Computed values

With HSE06+D3(BJ), we obtain for ZrPt3S8 (space group P-3m1) a unit cell volume of 224.7 Å³, a number of formula units Z of 1 and a volume per atom of 18.72 Å³.